First-principles data

interface of InAlN (In fraction 0.125) with AlGaN (Al fraction 0.25) on a (0001) ZnO substrate by HSE06+SOC → CBO (Al0.25Ga0.75N relative to In0.125Al0.875N) -0.404 eV, calculated E_g(In0.125Al0.875N) 4.152 eV, calculated E_g(Al0.25Ga0.75N) 3.445 eV